Calculated properties

ordered Hg₀.₅Zn₀.₅Se (Pna2₁); r2SCAN+rVV10; energy difference ΔE (non-polar reference minus polar structure): 163 meV per atom
strontium bismuth oxide (SrBiO₃) (R3); r²SCAN; energy difference ΔE (non-polar reference minus polar structure): 54.3 meV per atom